Calculations on tetragonal PrScSi (space group #139) with DFT (r2SCAN) yield a D(EF) of 0.51 per eV per atom. Calculations on hexagonal ScNi2Al (space group #194) with DFT (r2SCAN) yield a D(EF) of 0.77 per eV per atom.